When Ti4NiZn (space group P4/mmm, tetragonal) is calculated with PET-OMat-S (machine-learned potential), the volume is 15.5 A^3/atom.
We ran SevenNet-0+D3(BJ) (machine-learned potential) on Cu2Tl2SiGeSe8 (space group C2) and found that its volume is 25.6 A^3/atom.
When NaCu2O2 (space group Pnma, orthorhombic) (at T = 300 K) is calculated with r2SCAN, the median MFP of heat-carrying phonons is 28 nm, the median heat-carrier speed is 2.2 km/s and the median lifetime of heat-carrying phonons is 12 ps.
When F-Sm2Si2O7 is calculated with HSE06 (remark: 4f levels left out), the computed minimum direct band gap is 6.97 eV.
We ran PBEsol+DMFT on MnBSn (space group P21/m, monoclinic) and found that its largest long-lived d-shell local moment in the paramagnetic state is 0.910 μB, its largest equal-time local magnetic moment of any d shell is 2.189 μB and its quasi-particle mass in units of the bare band mass is 2.118.
We ran r2SCAN on K2AgSnF8 (space group P-1, triclinic) and found that its enthalpy of formation is -2.51 eV atom⁻¹.
In the lab, AlAs (F-43m) shows an electronic permittivity of 8.5. We ran HSE06, on the structure from r2SCAN+rVV10 on AlAs and found that its ion-clamped dielectric constant from the HSE06 hybrid functional is 8.13.
When MgPt6Sb (space group P4/mmm, tetragonal) is calculated with r2SCAN, the electronic DOS at the Fermi energy is 0.51 per eV per atom.